According to r2SCAN, orthorhombic As<sub>5</sub>Ca<sub>4</sub>Pd<sub>5</sub> (Cmcm) has a density of states at the Fermi level of 0.36 per eV per atom.
At the r2SCAN level, Ti6AlC4 (Cmcm) shows a Bader volume averaged over Ti sites of 9.6 Å3, a Bader volume averaged over Al sites of 22.3 Å3 and a Bader volume averaged over C sites of 13.3 Å3.
According to r2SCAN+rVV10, Fd-3m LaPt2(110) on R-3c LaAlO3(10-14) has a smallest cross-interface atomic separation of 2.27 Å and an interface dipole of -1.59 eV.
According to r2SCAN, the (100) surface of TiV3O8 (Cm) (ending in O over V and, on the other side, ending in O over V and 2 O) has a mean surface energy γ of 0.90 J m-2 and an average isotropic surface stress (positive = tensile) of -0.2 N/m.
At the r2SCAN level, orthorhombic NbO<sub>5</sub>Ta (Immm) shows an average volume per atom of 13.8 Å^3/atom.
At the HSE06 level, rhombohedral GeNbO<sub>12</sub>P<sub>3</sub> (R3c) shows a calculated E<sub>gap</sub> of 4.77 eV.
At the r2SCAN with the coupling to phonons level, monoclinic La<sub>2</sub>NiZn (P2<sub>1</sub>/m) shows a r2SCAN Sommerfeld coefficient of 10.89 mJ/(mol K²).
According to r2SCAN, monoclinic Co<sub>2</sub>Sc<sub>5</sub> (C2/c) has a worst-axis resistivity scaling figure of merit ρ<sub>0</sub> × λ of 34.0 ×10⁻¹⁶ Ω m².
At the r2SCAN with HSE06 band edges level, interstitial H in Cs4Mg3H10 (Cmce) shows a zero-phonon line energy E<sub>ZPL</sub> for capture of a hole by the defect with charge -1 of 2.52 eV, a Franck–Condon shift for hole capture at charge -1 of 1.49 eV, a photoluminescence peak energy for radiative recombination of a valence-band hole with the defect in charge state -1 of 1.03 eV and an emission FWHM at 300 K for hole capture in charge state -1 of 0.72 eV.
At the HSE06 level, a native oxygen interstitial in glassy Al–O (40 at.% Al and 60 at.% O) (avg. over sites) (remark: this method failed its lab check; a learned potential made the glass) shows a U_eff = E(q+1) + E(q−1) − 2E(q) at q = 0 of 1.49 eV and a U_eff = E(q+1) + E(q−1) − 2E(q) at q = -1 of -0.44 eV.
At the r2SCAN+U level, trigonal CaF<sub>6</sub>NiSr (P-31c) (remark: without LO-TO splitting) shows a highest optical phonon frequency at Γ of 474 cm-1.
According to r2SCAN+rVV10, Fm-3m CaSe(100) on P-4m2 InGaAs2(100) [zincblende (110)], fit 2 has an interface separation energy of 0.344 J m-2, a smallest cross-interface atomic separation of 2.91 Å and an interface dipole of -0.705 eV.
At the r2SCAN level, rhombohedral B<sub>36</sub>SbSc<sub>17</sub>(10-14) (R-3m) shows a surface energy per unit area of 2.70 J m-2.
At the PBEsol level, cubic Cr<sub>2</sub>VW(110) (Fm-3m) (4.2 Å thick film) shows an E<sub>vac</sub> − E<sub>F</sub> of 4.72 eV.
According to r2SCAN, orthorhombic AuNb<sub>2</sub>W (Cmmm) has an Im ε<sub>inter</sub> at ħω = 0.5 eV of 56, an Im ε<sub>inter</sub> at ħω = 0.75 eV of 41, an Im ε<sub>inter</sub> at ħω = 1 eV of 44, an Im ε<sub>inter</sub> at ħω = 1.25 eV of 42, an Im ε<sub>inter</sub> at ħω = 1.5 eV of 35 and an Im ε<sub>inter</sub> at ħω = 2 eV of 27.
At the PBEsol level, Ca3Mg2Cu2As4 (P-3m1) (on the lattice of Sr3Mg2Cu2As4) (remark: without LO-TO splitting) shows a highest optical phonon frequency at Γ of 277 cm-1.
At the r2SCAN level, orthorhombic Ca<sub>2</sub>N<sub>2</sub>Sn<sub>3</sub>Sr<sub>5</sub> (Cmmm) shows a N quadrupolar coupling constant C<sub>Q</sub> (absolute value) of 0.940 MHz and a highest N NQR frequency of 0.729 MHz.
According to r2SCAN, the 121Sb Mössbauer spectrum of Au5In2Sb2 (P-1) has a Sb isomer shift relative to InSb of -1.74 mm/s and a nuclear quadrupole coupling constant of antimony of 0.84 mm/s.
At the r2SCAN level, rhombohedral F<sub>6</sub>GaSb (R-3) shows a calculated E<sub>gap</sub> of 4.32 eV.
According to r2SCAN, lithium tungstate-IV (C2/c) has a conduction-band effective mass of 6.60 mₑ.
According to r2SCAN, Au3SbS3 (R3c) has an optical dielectric constant of 9.76, an ionic contribution to the dielectric constant of 2.55, an index of refraction (n) of 3.12, a birefringence magnitude of 0.008, a reflectivity below the band gap of 0.265 and an α<sub>e</sub> of 28.5 Å³ per formula unit.
According to r2SCAN+rVV10, glassy Zn<sub>0.76</sub>Ga<sub>0.09</sub>Sn<sub>0.08</sub>Al<sub>0.07</sub>O<sub>1.16</sub> (remark: a learned potential made the glass) has a density of 5.512 g/cm³, a Young modulus of 100.071 GPa, a cation coordination number (mean) of 4.381, a mean bond length of 1.971 Å and a formation energy E<sub>f</sub> of -1.743 eV per atom.
According to r2SCAN+U, monoclinic MoO<sub>6</sub>Sr<sub>2</sub>W (P2<sub>1</sub>/c) has a single-axis rms displacement u<sub>rms</sub> (Sr, 0 K) of 0.041 Å, a single-axis rms displacement u<sub>rms</sub> (W, 0 K) of 0.025 Å, a single-axis rms displacement u<sub>rms</sub> (Mo, 0 K) of 0.030 Å and a single-axis rms displacement u<sub>rms</sub> (O, 0 K) of 0.058 Å.
According to r2SCAN+U, triclinic CrCuMn<sub>2</sub>O<sub>6</sub> (P1) has an elastic stiffness C45 of 3.1 GPa, an elastic stiffness C46 of -9.8 GPa and an elastic stiffness C56 of -1.5 GPa.
At the r2SCAN+U+rVV10 level, monoclinic Br<sub>6</sub>Li<sub>3</sub>Mn (P2<sub>1</sub>/c) shows a ΔE<sub>f</sub> of -1.34 eV per atom.
At the r2SCAN level, trigonal C<sub>3</sub>In<sub>2</sub>N<sub>3</sub>Zr<sub>8</sub> (P-3m1) shows a density of states at the Fermi level of 0.25 per eV per atom.
At the r2SCAN+U level, ZnInTiF6 (C2/c) shows an electron mass 3° off the a-axis of 45 mₑ.
At the HSE06 + SOC level, CB electrons in tetragonal InRbTe<sub>2</sub> (I4/mcm) shows a thermoelectric power at 600 K and a carrier density of 1e+18 cm⁻³ of -475 μV/K, a thermoelectric power at 600 K and a carrier density of 1e+19 cm⁻³ of -286 μV/K, a thermoelectric power at 600 K and a carrier density of 1e+20 cm⁻³ of -149 μV/K and a thermoelectric power at 600 K and a carrier density of 1e+21 cm⁻³ of -67 μV/K.
At the r2SCAN+rVV10 with the gap of G₀W₀@r2SCAN, with independent particles level, cubic AlGa<sub>3</sub>P<sub>4</sub> (P-43m) (gap: G0W0, wavelength: 193, period: 100, width: 30, height: 150) shows a thin-film refractive index (n) at λ = 193 nm of 2.20 and a thin-film extinction coefficient (k) at λ = 193 nm of 2.94.
At the r2SCAN+rVV10 level, tetragonal Ba<sub>2</sub>IrN (P4/mmm) shows an average net Bader charge per Ba atom of 1.02 e, an average net Bader charge per Ir atom of -0.69 e and an average net Bader charge per N atom of -1.30 e.
According to r2SCAN+U, rhombohedral CoO<sub>8</sub>P<sub>2</sub>Sr (R-3) has an energy above the convex hull of 117 meV per atom and a density of 4.14 g/cm³.
At the PBEsol level, trigonal Pt<sub>2</sub>RhRu<sub>3</sub> (P3m1) shows a calculated E<sub>gap</sub> of 0.00 eV.